DFT results

Ge-II
functional: PBEsol
density of states within about 0.4 eV of the Fermi level: 0.418 states/eV per atom
highest zone-centre vibration of the computed cell: 205.9 cm⁻¹